Calculated properties

Crystal & Symmetry & Method & Result \\
\hline
Fe2MnAl & I4/mmm & r²SCAN & volume of the conventional unit cell (8 atoms) 101.1 Å³ \\
trigonal BaMgLi$_{2}$V$_{2}$O$_{8}$ & P$\bar{3}$ & HSE06 & volume of the conventional unit cell (14 atoms) 170.0 Å³; volume per atom 12.14 Å³ \\
trigonal MgCd$_{2}$Zn$_{5}$S$_{8}$ & P3m1 & SevenNet-0 (machine-learned potential) & volume of the conventional unit cell 352.2 Å³; number of formula units Z 1; volume per atom 22.01 Å³ \\
hexagonal CsLiS & P6$_{3}$/mmc & r2SCANh & volume of the conventional unit cell (6 atoms) 166.1 Å³ \\
orthorhombic TaCuAl & Amm2 & r²SCAN & volume of the conventional unit cell 344.4 Å³; number of formula units Z 8 \\
LiZrRhGe & F-43m & MS1 & volume of the conventional unit cell 238.3 Å³; number of formula units Z 4; volume per atom 14.89 Å³ \\
orthorhombic PtPd$_{2}$Ni$_{3}$Si$_{3}$ & Amm2 & PET-OMAD-S (machine-learned potential) & volume of the conventional unit cell (18 atoms) 222.4 Å³ \\
Sr4Cu3Mn2O4Se4 & Ibam & r²SCAN & volume of the conventional unit cell 1174 Å³; number of atoms in the cell 68; volume per atom 17.27 Å³ \\